Calculated properties

r²SCAN gives Sn6V6Ho (P6/mmm) a volume of the unit cell of 238.7 Å³ and a number of atoms in the cell of 13.